DFT results

Within SevenNet-0 (machine-learned potential), MnRhNiGa [Pmmm, No. 47] is found to have a cell volume V (Z = 1) of 53.40 Å³.
Within LDA, lithium zirconate [Cmmm, No. 65] is found to have a cell volume V (Z = 2) of 125.2 Å³.
Within HSEsol, MgPd3Ag2 [P-3m1, No. 164] is found to have a cell volume V (6 atoms) of 93.10 Å³.
YPtAg [Cmcm, No. 63] was studied in PBEsol, where its cell volume V equals 237.3 Å³ and its number of formula units Z equals 4.
Au2InSb [Pm, No. 6] was studied in r²SCAN, where its cell volume V equals 88.32 Å³ and its number of atoms in the cell equals 4.
Within PET-OMat-S (machine-learned potential), CaPdRuGe2 [I-4m2, No. 119] is found to have a cell volume V of 186.3 Å³ and a number of atoms in the cell of 10.
Within optB88-vdW, WTiSi2 [P2_1/m, No. 11] is found to have a cell volume V of 117.4 Å³, a number of formula units Z of 2 and a volume per atom of 14.68 Å³.
C15 Mg2La [Fd-3m, No. 227] was studied in PBEsol, where its cell volume V (24 atoms) equals 654.4 Å³ and its volume per atom equals 27.26 Å³.
Within OFR2, niobium nitride [P-62m, No. 189] is found to have a cell volume V of 68.15 Å³ and a number of atoms in the cell of 6.
Au4SnSiSb4 [Amm2, No. 38] was studied in MACE-MPA-0 (machine-learned potential) (remark: doubtful: it relaxed to a cell whose proportions differ from the given one's by over 8%), where its cell volume V equals 505.2 Å³, its number of formula units Z equals 2 and its volume per atom equals 25.26 Å³.
Within r2SCAN+rVV10, Ba2CoSe4 [P2/m] is found to have a cell volume V (14 atoms) of 446.0 Å³.
W4S7Se [P3m1] was studied in PET-OMat-S+D3(BJ) (machine-learned potential), where its cell volume V equals 214.8 Å³ and its number of atoms in the cell equals 12.
Within PBEsol, Na2HfCl4Br2 [I4/m, No. 87] is found to have a cell volume V of 507.6 Å³, a number of atoms in the cell of 18 and a volume per atom of 28.20 Å³.
Zn4Si2O7(OH)2·H2O [Imm2, No. 44] was studied in revPBE+D3, where its cell volume V equals 469.6 Å³, its number of formula units Z equals 2 and its volume per atom equals 11.74 Å³.
FeSi-type chromium monosilicide was studied in PBEsol, where its cell volume V (Z = 4) equals 94.61 Å³ and its volume per atom equals 11.83 Å³.
Within r²SCAN, Cu2MnIn [Fm-3m] is found to have a cell volume V (Z = 4) of 235.0 Å³.
C15 ZrCo2 [Fd-3m, No. 227] was studied in revPBE, where its cell volume V equals 336.2 Å³ and its number of atoms in the cell equals 24.
SrSnO2 [Pbca, No. 61] was studied in r2SCAN+rVV10, where its cell volume V (32 atoms) equals 580.8 Å³.
Within PBEsol, Ti6CrNi5 [Cmmm] is found to have a cell volume V (24 atoms) of 314.5 Å³.
Within MACE-MPA-0 (machine-learned potential), CaHgSnSe3 [P-6] is found to have a cell volume V of 207.6 Å³, a number of formula units Z of 1 and a volume per atom of 34.59 Å³.
InSbO2Te2 [Cmmm, No. 65] was studied in PBE, where its cell volume V (12 atoms) equals 281.0 Å³ and its volume per atom equals 23.41 Å³.
Within RPBE, ytterbium orthovanadate [I4_1/amd, No. 141] is found to have a cell volume V of 333.1 Å³ and a number of formula units Z of 4.
Within PBE+D3, K3YF6 [P21/c] is found to have a cell volume V (20 atoms) of 376.6 Å³.
RuSF2 [R-3m, No. 166] was studied in r2SCAN+rVV10, where its cell volume V (hexagonal axes) equals 336.5 Å³ and its number of atoms in the cell equals 24.
beryllium selenide [P4_2/mnm, No. 136] was studied in revPBE+D3(BJ), where its cell volume V (8 atoms) equals 137.2 Å³ and its volume per atom equals 17.15 Å³.
HfPtSe3Te [P3m1] was studied in r2SCAN+rVV10, where its cell volume V (Z = 1) equals 150.7 Å³.
L12 TiNi3 [Pm-3m] was studied in rSCAN, where its cell volume V equals 45.42 Å³, its number of atoms in the cell equals 4 and its volume per atom equals 11.35 Å³.
KMgRhCl6 [P312, No. 149] was studied in BEEF-vdW, where its cell volume V equals 246.6 Å³ and its number of formula units Z equals 1.
Ag2InGaSSe3 [P1] was studied in r2SCAN-L, where its cell volume V (8 atoms) equals 204.9 Å³.
Within r²SCAN, FrCsTiCl6 [F-43m, No. 216] is found to have a cell volume V (36 atoms) of 1135 Å³ and a volume per atom of 31.53 Å³.
Ba2GaO4 [I4/mmm, No. 139] was studied in r²SCAN, where its cell volume V equals 213.9 Å³ and its number of formula units Z equals 2.
VNi3Si2 [P-6m2, No. 187] was studied in PBEsol, where its cell volume V equals 68.35 Å³ and its number of formula units Z equals 1.